Simulation summary

Within r2SCAN+rVV10, cubic Fe(100) covered by cubic LaTe(100) is found to have a work of separation of 1.46 J/m², a shortest distance across of 2.41 Å and a contact potential of -0.91 eV.

Within r2SCAN+rVV10, rhombohedral HgIn(01-12) covered by cubic Ir(111) is found to have a work of separation of 3.05 J/m², a shortest distance across of 2.71 Å and a contact potential of 1.52 eV.

orthorhombic LaOS(110) covered by hexagonal MnAs(10-10) was studied in r2SCAN+rVV10 (remark: this method failed a lab check: work of separation), where its work of separation equals 0.988 J/m².

Within r2SCAN+rVV10, monoclinic PbTi3O7(101) covered by orthorhombic GeSe(100) is found to have a work of separation of 0.40 J/m², a shortest distance across of 1.98 Å and an interface dipole of 0.36 eV.

Within r2SCAN+rVV10, Pa-3 PdAs2(110) on Pmc21 ScAlN2(010) [wurtzite (10-10)] (remark: this method failed a lab check: work of separation) is found to have a work of separation of 1.69 J/m².

Within r2SCAN+rVV10, CuPd(110)/IrO2(110) is found to have a work of separation of 2.18 J/m², a work of adhesion (at most twice the metal's surface energy) of 2.18 J/m², a contact angle of 83 degrees and a spacing of 1.54 Å.

Within r2SCAN+rVV10, cubic SnTe(110) covered by orthorhombic In4Te3(010) is found to have a work of separation of 0.39 J/m², a shortest distance across of 3.22 Å and an interface dipole of 0.09 eV.

Within r2SCAN+rVV10, I-42d ZnCN2(100) on Ibam SiS2(110) is found to have a work of separation of 0.17 J/m² and a shortest distance across of 2.63 Å.

Within r2SCAN+rVV10, fcc Cu(100) covered by tetragonal TiAl(001), coincidence cell 2 is found to have a work of separation of 3.93 J/m², a shortest distance across of 2.49 Å and a contact potential of 0.0769 eV.

Within r2SCAN+rVV10, monoclinic TaON(100) covered by tetragonal CaMoO4(001) is found to have a work of separation of 1.73 J/m², a shortest distance across of 2.19 Å and an interface dipole of -1.35 eV.

Within r2SCAN+rVV10, orthorhombic Gd3NbO7(010) covered by cubic Si(100) is found to have a work of separation of 1.31 J/m², a shortest distance across of 1.67 Å and an interface dipole of 1.28 eV.

orthorhombic NdGaO3(001) covered by fcc Pt(110) was studied in r2SCAN+rVV10 (remark: this method failed a lab check: work of separation), where its work of separation equals 2.03 J/m².

Within r2SCAN+rVV10, cubic InAs(110) covered by cubic Cs2PtCl6(110) is found to have a work of separation of 0.22 J/m², a shortest distance across of 2.67 Å and an interface dipole of 0.59 eV.

Im-3m W(110) on P21/c As2S3(010) was studied in r2SCAN+rVV10 (remark: this method failed a lab check: work of separation), where its work of separation equals 2.79 J/m².

P4/nmm PrOI(001) on Pm-3m LaAlO3(110) was studied in r2SCAN+rVV10, where its work of separation equals 0.26 J/m², its shortest distance across equals 3.08 Å and its interface dipole equals -0.03 eV.

hcp Tl(0001) covered by tetragonal Ni2B(110) was studied in r2SCAN+rVV10, where its work of separation equals 2.33 J/m², its shortest distance across equals 2.58 Å and its contact potential equals 1.13 eV.

Au(001) on TiSi2(001) (C49 structure) was studied in r2SCAN+rVV10, where its work of separation equals 2.72 J/m², its work of adhesion (at most twice the metal's surface energy) equals 2.72 J/m² and its spacing equals 1.90 Å.

monoclinic Lu2WO6(001) covered by A15 Nb3Te(110) was studied in r2SCAN+rVV10 (remark: this method failed a lab check: work of separation), where its work of separation equals 3.38 J/m².

Within r2SCAN+rVV10, cubic PbSe(110) covered by orthorhombic Sr2SnS4(100) is found to have a work of separation of 0.602 J/m², a shortest distance across of 2.87 Å and an interface dipole of -0.725 eV.

tetragonal ZrO2(100) covered by bcc Mo(110) was studied in r2SCAN+rVV10 (remark: this method failed a lab check: work of separation), where its work of separation equals 1.96 J/m².

Within r2SCAN+rVV10, P-3m1 CaMg2As2(0001) on I4/mmm Rb2CaH4(001) is found to have a work of separation of 0.442 J/m², a shortest distance across of 2.05 Å and an interface dipole of 1.91 eV.

Within r2SCAN+rVV10, hexagonal AcCl3(10-10) covered by trigonal NiTe2(0001) (remark: this method failed a lab check: work of separation) is found to have a work of separation of 0.162 J/m².

P21/m HfTe3(001) on P21/c XeF4(10-2) was studied in r2SCAN+rVV10 (remark: this method failed a lab check: work of separation), where its work of separation equals 0.21 J/m².

fluorite ThO2(111) covered by trigonal HfS2(0001) was studied in r2SCAN+rVV10, where its work of separation equals 0.370 J/m², its shortest distance across equals 2.87 Å and its interface dipole equals 0.176 eV.